Computed values

HSE06 run on tetragonal CsScS2 (No. 122) finished: magnetic moment = 0.00 μB per formula unit
HSE06+D3 run on KC2N3 (P21/m) finished: magnetic moment per formula unit = 0.00 μB
r2SCAN+D4 run on cristobalite-like germanium diselenide (No. 122) finished: net moment per formula unit = 0.00 μB
WC run on orthorhombic CrCl2 (chromous chloride) (No. 34) finished: total magnetic moment = 0.00 μB/formula unit
r2SCAN run on tetragonal V2Pt9Au (No. 123) finished: magnetic moment per formula unit = 0.00 μB
PBEsol run on tetragonal Fe2VCSn (No. 123) (remark: not the ground state) finished: magnetic moment = 3.17 μB per formula unit
r2SCAN run on tetragonal CeNi2Sn2 (No. 129) finished: total spin moment per formula unit = 0.00 μB
r2SCAN run on YPt4In4 (P63/mmc) finished: magnetic moment = 0.00 μB per formula unit